{"formula": "Cs2SrCdCl6", "sg": "Fm-3m", "xc": "PBEsol+D3(BJ)", "volume of the conventional unit cell [Å³]": 1217, "number of atoms in the cell": 40}
{"formula": "Cr2HF", "sg": "P-4m2", "xc": "DFT-PBE", "remark": "not the ground state", "unit cell volume (4 atoms) [Å³]": 42.63}